When tetragonal ZrTi2Al2 [P4/mbm] is calculated with DFT-r2SCAN, the V_zz at the Zr nucleus is 5.67 ×10²¹ V/m², the zirconium electric field gradient (EFG) asymmetry parameter is 0.00, the Zr quadrupolar coupling constant C_Q (absolute value) is 24.1 MHz, the frequency of the uppermost Zr NQR line is 7.24 MHz, the V_zz at the Ti nucleus is -4.72 ×10²¹ V/m² and the titanium electric field gradient (EFG) asymmetry parameter is 0.21.

We ran DFT-r2SCAN on tetragonal HfCr2Al5 [I4/mmm] and found that its V_zz at the Hf nucleus is 0.12 ×10²¹ V/m², its Hf quadrupolar coupling constant C_Q (absolute value) is 9.94 MHz, its V_zz at the Cr nucleus is 4.29 ×10²¹ V/m² and its chromium electric field gradient (EFG) asymmetry parameter is 0.00.

When K2CdPt2O6 [C2/m] is calculated with DFT-r2SCAN, the V_zz at the K nucleus is -4.04 ×10²¹ V/m², the potassium electric field gradient (EFG) asymmetry parameter is 0.12, the K quadrupolar coupling constant C_Q (absolute value) is 5.89 MHz, the frequency of the uppermost K NQR line is 2.95 MHz, the V_zz at the Cd nucleus is 10.3 ×10²¹ V/m² and the cadmium electric field gradient (EFG) asymmetry parameter is 0.05.

When cubic WFe4Pt [F-43m] is calculated with DFT-r2SCAN, the V_zz at the W nucleus is 0.00 ×10²¹ V/m², the V_zz at the Fe nucleus is -6.92 ×10²¹ V/m², the iron electric field gradient (EFG) asymmetry parameter is 0.00 and the V_zz at the Pt nucleus is 0.00 ×10²¹ V/m².

We ran DFT-r2SCAN on orthorhombic Ce3Ni2Ga2 [Pbcm] and found that its V_zz at the Ni nucleus is 9.34 ×10²¹ V/m², its nickel electric field gradient (EFG) asymmetry parameter is 0.09, its Ni quadrupolar coupling constant C_Q (absolute value) is 36.6 MHz and its frequency of the uppermost Ni NQR line is 18.3 MHz.

We ran r2SCAN+rVV10 on orthorhombic CsCuZnSe2 [Cmme] and found that its V_zz at the Se nucleus is 4.83 ×10²¹ V/m² and its selenium electric field gradient (EFG) asymmetry parameter is 0.38.

We ran r2SCAN+rVV10 on orthorhombic FrYZnPo3 [Cmcm] and found that its V_zz at the Fr nucleus is 9.22 ×10²¹ V/m², its francium electric field gradient (EFG) asymmetry parameter is 0.48, its V_zz at the Y nucleus is 2.63 ×10²¹ V/m², its yttrium electric field gradient (EFG) asymmetry parameter is 0.38, its V_zz at the Zn nucleus is -2.27 ×10²¹ V/m² and its zinc electric field gradient (EFG) asymmetry parameter is 0.66.

We ran r2SCAN+U on Sr2Mn(BO3)2 [C2/m] and found that its V_zz at the Sr nucleus is 4.40 ×10²¹ V/m², its strontium electric field gradient (EFG) asymmetry parameter is 0.01, its Sr quadrupolar coupling constant C_Q (absolute value) is 32.4 MHz, its frequency of the uppermost Sr NQR line is 5.41 MHz, its V_zz at the Mn nucleus is 3.11 ×10²¹ V/m² and its manganese electric field gradient (EFG) asymmetry parameter is 0.99.

When VF3 [I41/a] is calculated with r2SCAN+U, the V_zz at the V nucleus is -8.19 ×10²¹ V/m², the vanadium electric field gradient (EFG) asymmetry parameter is 0.34, the V quadrupolar coupling constant C_Q (absolute value) is 10.3 MHz and the frequency of the uppermost V NQR line is 2.18 MHz.

When orthorhombic FeNi2 [Pnma] is calculated with DFT-r2SCAN, the V_zz at the Fe nucleus is -0.96 ×10²¹ V/m² and the iron electric field gradient (EFG) asymmetry parameter is 0.78.

When orthorhombic RhUS3 [Pnma] is calculated with DFT-r2SCAN, the V_zz at the Rh nucleus is 2.66 ×10²¹ V/m² and the rhodium electric field gradient (EFG) asymmetry parameter is 0.51.

We ran r2SCAN+rVV10 on orthorhombic Rb4BiH [Cmcm] and found that its V_zz at the Bi nucleus is -11.0 ×10²¹ V/m², its bismuth electric field gradient (EFG) asymmetry parameter is 0.08, its Bi quadrupolar coupling constant C_Q (absolute value) is 112 MHz, its frequency of the uppermost Bi NQR line is 18.6 MHz, its V_zz at the H nucleus is -0.09 ×10²¹ V/m² and its hydrogen electric field gradient (EFG) asymmetry parameter is 0.33.